| crystal | symmetry | theory | absorption of a small sphere in water (400 to 700 nm) [μm²/μm³] | absorption of a small sphere in water (700 to 1350 nm) [μm²/μm³] |
|---|---|---|---|---|
| NbCuSi | Pnma | r²SCAN | 12 | 5.3 |
| YSc5Pt6 | Cmmm | r²SCAN | 32 | 5.7 |
| Mg2In9Bi | P4/mmm | r²SCAN | 4.1 | 1.1 |
| YPd2Ag | Fm-3m | r²SCAN | 24 | 8.9 |
| C15 DyAl2 | - | r²SCAN | 12 | 4.1 |
| YPt7Bi2P2 | I4/mmm | r²SCAN | 12 | 4.2 |
| TiNiGa | P-6m2 | r²SCAN | 13 | 4.9 |
| SrAg2Zn4 | I4/mmm | r²SCAN | 15 | 5.1 |
| TiNiRhGa | F-43m | r²SCAN | 9.4 | 5.1 |
| Cu2AuGe4 | C2/m | r²SCAN | 9.5 | 2.6 |
| LuCo3B2 | P6/mmm | r²SCAN | 16 | 4.7 |
| Eu2PBr | R-3m | r²SCAN+rVV10 | 9.3 | 8.5 |
| La8As3Te4S | R-3m | r²SCAN+rVV10 | 8.7 | 20 |
| BaMg4Ga2 | Cmmm | r²SCAN | 16 | 5.4 |